With r2SCAN meta-GGA, we obtain for Ag<sub>2</sub>AlF<sub>6</sub> (Pnnn, orthorhombic) (remark: the magnetic order is undecided) a total magnetic moment per atom of 0.11 μ_B/atom.
Calculations on non-crystalline (Ga<sub>2</sub>O<sub>3</sub>)<sub>0.379</sub>(ZnO)<sub>0.621</sub> with r2SCAN with HSE06's shift (remark: a learned potential made the glass) yield a refractive index at a wavelength of 633 nm of 1.945.